First-principles data

NaKRbAs in P6₃mc, No. 186
functional: BLYP
remark: without LO-TO splitting
maximum zone-center phonon frequency (no LO-TO splitting): 139 cm-1

ordered In₀.₃₇₅Ga₀.₆₂₅P₀.₂₅As₀.₇₅ in R3m, No. 160, +2.4% shear strain between [1-100] and [0001]
functional: PET-OMAD-S (machine-learned potential)
remark: without LO-TO splitting
maximum zone-center phonon frequency (no LO-TO splitting): 348 cm-1